First-principles data

Rb<sub>2</sub>Pu<sub>3</sub>IrO<sub>12</sub> (C2, #5) by DFT (r2SCAN) -> N(E<sub>F</sub>) including spin-orbit coupling 0.14 per eV per atom
Sc<sub>12</sub>Ni<sub>5</sub>Sb (Immm, #71) by DFT (r2SCAN) -> N(E<sub>F</sub>) including spin-orbit coupling 0.79 per eV per atom
Rb<sub>2</sub>TaTe<sub>3</sub>O<sub>12</sub> (R-3m, #166) by DFT (r2SCAN) -> N(E<sub>F</sub>) including spin-orbit coupling 0.15 per eV per atom
LiPtBi<sub>2</sub> (P-3m1, #164) by DFT (r2SCAN) -> N(E<sub>F</sub>) including spin-orbit coupling 0.28 per eV per atom
Nb<sub>6</sub>IrSn (Pm-3, #200) by DFT (r2SCAN) -> N(E<sub>F</sub>) including spin-orbit coupling 0.98 per eV per atom
PuNiGa (P-62m) by DFT (r2SCAN) -> N(E<sub>F</sub>) including spin-orbit coupling 0.64 per eV per atom
Fe<sub>6</sub>NiPt (Cmmm, #65) by DFT (r2SCAN) -> N(E<sub>F</sub>) including spin-orbit coupling 0.56 per eV per atom, SOC-corrected cohesive energy 4.77 eV atom⁻¹
Nb<sub>4</sub>C<sub>2</sub>SbAs (P-6m2, #187) by DFT (r2SCAN) -> N(E<sub>F</sub>) including spin-orbit coupling 0.46 per eV per atom
BaSbAs<sub>2</sub> (C2/m, #12) by r2SCAN+rVV10 -> N(E<sub>F</sub>) including spin-orbit coupling 0.06 per eV per atom
YPtGe (Imm2, #44) by DFT (r2SCAN) -> N(E<sub>F</sub>) including spin-orbit coupling 0.31 per eV per atom
Sc<sub>6</sub>CrSb<sub>2</sub> (P-62m, #189) by DFT (r2SCAN) -> N(E<sub>F</sub>) including spin-orbit coupling 0.28 per eV per atom
ordered IrIn<sub>0.2</sub>Ga<sub>0.8</sub> (P4/mmm, #123) by DFT (r2SCAN) -> N(E<sub>F</sub>) including spin-orbit coupling 0.28 per eV per atom
MgHfZrIn (P4/nmm, #129) by DFT (r2SCAN) -> N(E<sub>F</sub>) including spin-orbit coupling 0.67 per eV per atom
HfZr<sub>5</sub>C<sub>6</sub> (C2/m, #12) by DFT (r2SCAN) -> N(E<sub>F</sub>) including spin-orbit coupling 0.13 per eV per atom, SOC-corrected cohesive energy 7.65 eV atom⁻¹
Sn<sub>2</sub>SbTe (R-3m, #166) by r2SCAN+rVV10 -> N(E<sub>F</sub>) including spin-orbit coupling 0.56 per eV per atom
Zr<sub>2</sub>Pd<sub>9</sub>Sb (P4/mmm, #123) by DFT (r2SCAN) -> N(E<sub>F</sub>) including spin-orbit coupling 0.30 per eV per atom
Ni3AuAs8 (R-3) by DFT (r2SCAN) -> N(E<sub>F</sub>) including spin-orbit coupling 0.29 per eV per atom
Pd<sub>3</sub>Au<sub>2</sub>In<sub>2</sub> (R-3m, #166) by DFT (r2SCAN) -> N(E<sub>F</sub>) including spin-orbit coupling 0.32 per eV per atom
Bi<sub>2</sub>RuO<sub>6</sub> (P4<sub>2</sub>/mnm, #136) by DFT (r2SCAN) -> N(E<sub>F</sub>) including spin-orbit coupling 0.23 per eV per atom
CsPb<sub>3</sub>Cu<sub>4</sub>Cl<sub>12</sub> (R32, #155) by r2SCAN+U+rVV10 -> N(E<sub>F</sub>) including spin-orbit coupling 0.32 per eV per atom
DyAuGe (P6<sub>3</sub>mc, #186) by DFT (r2SCAN) -> N(E<sub>F</sub>) including spin-orbit coupling 0.12 per eV per atom
RbPuOsO<sub>6</sub> (Imma, #74) by DFT (r2SCAN) -> N(E<sub>F</sub>) including spin-orbit coupling 0.20 per eV per atom
Ta<sub>2</sub>V<sub>4</sub>Ge<sub>3</sub>C<sub>3</sub> (C2/c, #15) by DFT (r2SCAN) -> N(E<sub>F</sub>) including spin-orbit coupling 0.49 per eV per atom
MgPd<sub>6</sub>Au<sub>5</sub> (Immm, #71) by DFT (r2SCAN) -> N(E<sub>F</sub>) including spin-orbit coupling 0.49 per eV per atom